Computed values

According to r2SCAN+rVV10, the orthorhombic TiSi(110)/orthorhombic Zn2SnO4(100) [spinel (110)] interface (remark: this method failed a lab check: work of separation) has a work of separation per unit area of 2.33 J/m2.
According to r2SCAN+rVV10, CsAtF [I4/mmm, #139] has an energy above the hull (EAH) of 12 meV atom⁻¹, a theoretical density of 5.80 g/cm^3 and a spin-orbit-corrected formation energy per atom of -1.913 eV/atom.
At the r²SCAN level, UReB4 [Cmmm, #65] shows a volume of 10 Å³/atom.
At the r²SCAN level, In3SbTe2 [Immm] (at 1 GPa) shows a wavenumber of the lowest-lying optical phonon at the Brillouin zone centre (negative if imaginary) of 49.69 cm⁻¹.
According to r²SCAN, indium(III) phosphate [I4_1/amd, #141] has an average on-site harmonic force constant for indium of 230 N/m, an average on-site harmonic force constant for phosphorus of 972 N/m and an average on-site harmonic force constant for oxygen of 339 N/m.
According to r2SCAN+U, SrPu4O12 [C2/m, #12] has a formation energy of -2.8 eV/atom.
At the r2SCAN+U level, SrCuF4 [I4/mcm, #140] shows a theoretical density of 4.45 g/cm^3 and an energy relative to competing phases of -9 meV atom⁻¹.
According to r2SCAN+rVV10, CsAg2I3 [Pnma, #62] has a shear elastic modulus of 6.0 GPa, a modulus of elasticity of 15.8 GPa, a Poisson's ratio ν of 0.32, a theoretical density of 5.24 g/cm^3, a K of 13.5 GPa and an AU of 0.99.